| crystal | space group | system | theory | result |
|---|---|---|---|---|
| NaCl-type MgSe | - | -1% biaxial strain in the (001) plane | PET-OMAD-S (machine-learned potential) | energy relative to the unstrained cell 1.839 meV/atom; mean in-plane stress, positive in tension -1.501 GPa |
| CrB₂O₆ | Ibam | - | DFT (r2SCAN) | quadrupole coupling size (B) 1.39 MHz; highest NQR line (B) 0.724 MHz |